Computed values

crystal, space group, theory, result
ZrW3N4, Pm-3m, PET-OMAD-S (machine-learned potential), lowest zone-center optical phonon frequency (negative if imaginary) -340.6 cm^-1
Cs2AgInI6, P4/mmm, PET-OMAD-S (machine-learned potential), lowest zone-center optical phonon frequency (negative if imaginary) -28.47 cm^-1
TiWGe2, P4mm, DFT-PBEsol, lowest zone-center optical phonon frequency (negative if imaginary) 125.2 cm^-1; phonon-limited basal-plane resistivity at 300 K 13.58 μΩ cm; ρph(300 K) along c 47.58 μΩ cm; electron-phonon coupling constant λ 0.468; average distance an electron travels between collisions at 300 K 7.013 nm
YCdPb, F-43m, DFT-PBEsol, lowest zone-center optical phonon frequency (negative if imaginary) 101.5 cm^-1
Ta3WC2, P3m1, PET-MAD-S 1.6 (machine-learned potential), lowest zone-center optical phonon frequency (negative if imaginary) 52.37 cm^-1
NbW2, P-3m1, PET-OMAD-S (machine-learned potential), lowest zone-center optical phonon frequency (negative if imaginary) 147.4 cm^-1
potassium lanthanum sulfide, R-3m, DFT-PBEsol, "lowest zone-center optical phonon frequency (negative if imaginary) 94.92 cm^-1; Tr(κL)/3 at 300 K 3.620 W/(m·K); lattice contribution to the thermal conductivity normal to the c axis at 300 K 4.497 W/(m·K); c-axis κ_lat at 300 K 1.867 W/(m·K); isotopically pure lattice thermal conductivity κ_pure at 300 K, averaged over x, y and z 3.639 W/(m·K)"
Sn3Ge, P-4m2, GFN1-xTB (tight binding), lowest zone-center optical phonon frequency (negative if imaginary) 19.35 cm^-1